Simulation summary

formula & space group & method & result \\
\hline
BaLaPd$_2$P$_2$ & P$\bar{3}$m1 & r2SCAN & conventional cell volume (Z = 1) 136.6 Å³; volume per atom 22.77 Å³ \\
CaMgTe$_2$ & R$\bar{3}$m & r²SCAN0 & conventional cell volume (hexagonal axes) 348.7 Å³; number of formula units Z 3 \\